1. K4ThO4 (C2/m): DFT (r2SCAN) unit-cell volume 375.4 Å³, number of formula units Z 2
2. UPtGe (P63mc): DFT (r2SCAN) unit cell volume 123.1 Å³, number of formula units Z 2
3. K2PtCl6-type K₂TiCl₆: DFT (r2SCAN) cell volume 947.2 Å³, number of atoms in the cell 36, volume per atom 26.31 Å³
4. Ba2ZnWO6 (Fm-3m): DFT (PBE) unit-cell volume 554.1 Å³, number of formula units Z 4
5. ZnPb₃S₄ (Pm3̄m): DFT (PBEsol) unit-cell volume (Z = 1) 188.1 Å³
6. SnSiO₄ (Fmmm): DFT (r2SCAN) unit cell volume 1095 Å³, number of formula units Z 8, volume per atom 22.81 Å³
7. Zr₃In (P4/mmm): r2SCAN+rVV10 unit cell volume (Z = 1) 91.00 Å³, volume per atom 22.75 Å³
8. Ca₂PdIr₃Ge₂P₂ (C2): DFT (r2SCAN) conventional cell volume 342.5 Å³, number of atoms in the cell 20, volume per atom 17.13 Å³
9. Rb₂PdF₃I (Amm2): DFT (PBEsol) unit cell volume (14 atoms) 322.0 Å³, volume per atom 23.00 Å³
10. TiCo₂ (P6₃/mmc): DFT (PBE) conventional cell volume 146.8 Å³, number of atoms in the cell 12
11. wurtzite CdTe (P63mc): MACE-MPA-0+D3(BJ) (machine-learned potential) unit cell volume 140.6 Å³, number of atoms in the cell 4
12. NH₄KC₂O₄·H₂O (P1̄): r2SCAN+rVV10 unit cell volume 290.7 Å³, number of atoms in the cell 30
13. CaMgAgAlS₄ (I4̄): DFT (LDA) unit-cell volume 365.5 Å³, number of formula units Z 2
14. omega-Nb (P6/mmm): DFT (LDA) unit cell volume 52.37 Å³, number of atoms in the cell 3
15. Mg₃NiO₄ (Pm3̄m): r2SCAN+U unit cell volume (8 atoms) 74.16 Å³
16. PbSb2O6-type SrSb₂O₆: DFT (PBEsol) cell volume 131.1 Å³, number of atoms in the cell 9